Simulation summary

CaIn2P2 (space group P63/mmc), (10-10) surface | r2SCAN+rVV10 | WF 3.48 eV
Sc3AlC4 (space group Immm), (0 0 1)-oriented surface | PBEsol | WF 2.40 eV
LuZn2 (space group Imma), (101) surface, ending in 2 Zn over 2 Zn | r2SCAN | WF 3.73 eV
L21 Co2TiGa, (1 1 1)-oriented surface, a half layer of Ti termination above Co | r2SCAN | WF 3.25 eV
Y6Pt7Cu (space group R-3), (11-20)-oriented surface | r2SCAN | WF 3.54 eV
Sr3Cu2Ge3 (space group Cmcm), (0 0 1)-oriented surface, 7.9 Å thick layer | WC | WF 3.61 eV
MgTaPt2, slab cut parallel to the (110) plane, ~12 Å thick | HISS | WF 4.52 eV
LiNb2B6 (space group P6/mmm), (10-10) surface | r2SCAN+rVV10 | WF 4.27 eV
YPd2Ge (space group Pnma), (1 0 1)-oriented surface, Y termination above Y and Pd2Ge | r2SCAN | WF 3.18 eV
ScTiNi2Sn2 (space group R3m), (10-11) surface, ending in half a plane of Ni over Sc | r2SCAN | WF 3.18 eV
CoIr4 (space group I4/m), (1 1 0)-oriented surface, a half layer of Co termination above Ir | r2SCAN | WF 4.69 eV
Zr3Pd4P3 (space group Pnma), (4 0 1)-oriented surface | r2SCAN | WF 4.00 eV
Zr5As2Te4 (space group R-3m), (0001)-oriented surface | r2SCAN+D4 | WF 5.16 eV
Mg5Pd10Si16 (space group F-43m), (1 0 0)-oriented surface, Pd termination above 4 Si | r2SCAN | WF 4.38 eV
NiPt2 (space group I4/mmm), (1 0 1)-oriented surface, Ni termination above Pt | r2SCAN | WF 4.64 eV
Ga2S2Te (space group R-3m), sheet, 2 layers | r2SCAN+D4 | WF 5.41 eV
W2Tc3 (space group P4_2/mnm), (3 0 1)-oriented surface | r2SCAN | WF 4.48 eV
NbPd6Au (space group P4/mmm), (1 1 1)-oriented surface | r2SCAN | WF 4.81 eV
Mg5Pd6Si (space group Cmmm), (0 0 1)-oriented surface, a half layer of Mg termination above 3 Pd | r2SCAN | WF 3.10 eV
ScTiOs2 (space group Fm-3m), (3 3 1)-oriented surface | PBEsol | WF 4.10 eV
Pa3Au4Zn2 (space group C2/m), (1 0 0)-oriented surface | r2SCAN+rVV10 | WF 3.62 eV
LaMnSi2 (space group Cmcm), (100) surface, ending in LaMnSi2 over LaMnSi2 | r2SCAN | WF 3.85 eV
Pd7Se2 (space group P2_1/c), (1 0 0)-oriented surface, a half layer of Pd termination above Pd | r2SCAN | WF 4.83 eV
CrTh2N4 (space group I4/mmm), (1 1 4)-oriented surface, spin polarisation off | PBEsol | WF 3.26 eV